Task: estimate the DFT (LDA) result for intermetallic CoCu in Pm-3m.
Answer: unit cell volume (Z = 1) 21.08 Å³